Calculated properties

formula, space group, functional, result
Ga5AlSb6, "P3m1, No. 156", PET-OMAD-S+D3(BJ) (machine-learned potential), unit cell volume 331.4 Å³; number of atoms in the cell 12
NbIr, P4/mmm, DFT (r2SCAN), unit cell volume (2 atoms) 31.68 Å³
MgY3N, "Pmmm, No. 47", DFT (PBEsol), unit cell volume 114.4 Å³; number of atoms in the cell 5
CsLiCdTe2, "I-4m2, No. 119", TM, unit cell volume (10 atoms) 328.3 Å³
NiCo6In, "P4/mmm, No. 123", DFT (r2SCAN), unit cell volume (Z = 1) 96.46 Å³
Cu2PdH2, "I4/mmm, No. 139", PET-MAD-S 1.6 (machine-learned potential), unit cell volume (Z = 2) 86.94 Å³; volume per atom 8.694 Å³
In3AlGa2S3Se3, Cm, PET-MAD-S 1.6+D3(BJ) (machine-learned potential), unit cell volume (Z = 4) 1211 Å³; volume per atom 25.23 Å³
In6GaP2As5, "R3m, No. 160", PET-MAD-S 1.6 (machine-learned potential), unit cell volume (hexagonal axes) 1128 Å³; number of formula units Z 3
Zr2TiPb2C2, P-3m1, DFT (r2SCAN), unit cell volume 125.9 Å³; number of formula units Z 1; volume per atom 17.99 Å³
IrRh2Co9, "P-62m, No. 189", DFT (PBE), unit cell volume 143.8 Å³; number of formula units Z 1
orthorhombic ZnSb, Pbca, DFT (PBE), unit cell volume (16 atoms) 403.5 Å³
HfZr2CN2, "P3m1, No. 156", DFT (PBEsol), unit cell volume 71.82 Å³; number of atoms in the cell 6; volume per atom 11.97 Å³
ScBiSe, "I4/mmm, No. 139", DFT (r2SCAN), unit cell volume 300.7 Å³; number of formula units Z 4
ScTa3N6, "P2_1/m, No. 11", DFT (r2SCAN), unit cell volume (Z = 2) 218.4 Å³
ordered Sc0.75Al0.25N, "Pmmm, No. 47", DFT (PBE), unit cell volume 86.81 Å³; number of atoms in the cell 8
CaCd2Cl6, R3, r2SCAN+rVV10, unit cell volume (hexagonal axes) 695.8 Å³; number of atoms in the cell 27